First-principles data

formula & symmetry & functional & CIE 1976 lightness & CIELAB a* & b* value & C* (CIELAB color) \\
\hline
Sr$_{3}$Pd$_{2}$Sb$_{4}$ & C2/m & r2SCAN+rVV10 & 71 & 2 & 1 & 2 \\